First-principles data

PBEsol gives Cs4SnWCl12 in P4/mmm a cell volume V (Z = 1) of 536.2 Å³.
PBEsol, at 300 K with vibrations, on the crystal relaxed again in that gives AlB2-type tantalum diboride a cell volume V of 27.39 Å³ and a number of atoms in the cell of 3.
PET-OMat-S (machine-learned potential) predicts that BaGa2ZrO6 in P4/mmm, no. 123 has a cell volume V of 117.6 Å³ and a number of formula units Z of 1.
r2SCAN+rVV10 predicts that GaAl4Se8 in F-43m has a cell volume V (52 atoms) of 1126 Å³ and a volume per atom of 21.65 Å³.
r2SCAN predicts that MgO (magnesium oxide) in P42/mnm, no. 136 has a cell volume V of 98.35 Å³, a number of formula units Z of 4 and a volume per atom of 12.29 Å³.
LDA+U predicts that BaPbTi2O6 in P4/mmm, no. 123 has a cell volume V (Z = 1) of 123.0 Å³ and a volume per atom of 12.30 Å³.
r2SCAN+D3(BJ) gives Hf2ZrSe4Te2 in P3m1, no. 156 a cell volume V of 242.1 Å³ and a number of atoms in the cell of 9.
rev-vdW-DF2 gives CaZnPbAs2 in R-3m, no. 166 a cell volume V (hexagonal axes, 30 atoms) of 745.5 Å³.
r2SCAN+rVV10 predicts that PbO (lead(II) oxide) in R3, no. 146 has a cell volume V (hexagonal axes, Z = 12) of 473.5 Å³ and a volume per atom of 19.73 Å³.
HSE06 gives LaLi5F8 in I-4m2, no. 119 a cell volume V of 311.6 Å³ and a number of atoms in the cell of 28.
r2SCAN predicts that L12-ordered CrPt3 has a cell volume V of 59.28 Å³ and a number of formula units Z of 1.
r2SCAN gives HgZr4N3 in R3m, no. 160 a cell volume V (hexagonal axes) of 350.6 Å³, a number of atoms in the cell of 24 and a volume per atom of 14.61 Å³.